HfNi4Ga (space group Cmmm) by HSEsol => average DOS within approximately ±0.2 eV of the Fermi level 0.466 states/eV per atom